1. YCoGe (P63/mmc): MACE-MPA-0 (machine-learned potential) c44 59.93 GPa, Hill-averaged Poisson ratio 0.298, polycrystalline P-wave velocity 4.674 km s⁻¹, speed of sound (shear waves, polycrystal) 2.505 km s⁻¹, elastic Debye temperature θD 316.1 K
2. CuAu-I ordered In0.5Ga0.5As (P-4m2), missing Ga atom adjacent to S at the As position, compositionally ordered alloy: HSE06 (remark: shallow levels aren't counted) lowest stable net charge -2 e
3. Mg3PtN (Pm-3m): r2SCAN reflectance at 450 nm 58 %, reflectance at 550 nm 53 %, reflectance at 633 nm 35 %, reflectance at 650 nm 30 %
4. La2Ni3Si2 (C2/m): r2SCAN σ_abs/V for a small spherical nanoparticle in water at λ = 400–700 nm 17 μm²/μm³, σ_abs/V for a small spherical nanoparticle in water at λ = 700–1350 nm 5.7 μm²/μm³
5. Mg3Ir3ZnGa2 (P-62m), Pt at the Ir position, sublattice concentration 1/9: LDA (remark: doubtful: it includes the strain energy of another functional's geometry) energy of substitution -0.57 eV
6. Ag6Al (I4/mmm), (001) surface, 13.5 Å film: HSE06 calculated energy band gap 0.00 eV
7. LaYAsSe (R3m): r²SCAN+rVV10 ρλ product along the least favorable axis 20.3 ×10⁻¹⁶ Ω m²
8. Ca3Zn3Si (C2/m): r2SCAN interband contribution to ε2 at 3 eV 12, interband contribution to ε2 at 5 eV 4.2
9. Mg5Ag (Cm): r2SCAN width of the hyperbolic region 0.00 eV, average interband ε₂ between 800 and 2500 nm 54
10. Mo4Rh8Co3Ni (Cm), -1% biaxial strain in the (010) plane: HSE06 N(E) within ~0.4 eV of EF 0.419 states/eV per atom, spin polarisation in the vicinity of the Fermi level 18.77 %, largest single-site spin moment (m_max) 2.223 Bohr magnetons
11. Y2RhCu3 (Fmmm): r2SCAN CIE 1976 lightness 80, a* 1, colour coordinate b* 1, CIELAB chroma 1
12. BiPt2O6 (P-31m): r2SCAN compression modulus 146 GPa
13. (01-12) Fe2Ge3 surface (R-3c): r2SCAN specific surface energy 0.94 J/m²
14. Ba3SrAg (Cm): r2SCAN ρ_calc 3.95 g/cm3
15. V3Mo5N8 (P2/m), neutral missing Mo atom (site 1 of 4), 32-atom simulation cell: r²SCAN+SOC N(E) within ~0.4 eV of EF 0.405 states/eV per atom
16. CsNpBS4 (P21/m): r2SCAN mh* along b 1.2 m_0, a-axis hole mass mh,a 2.1 m_0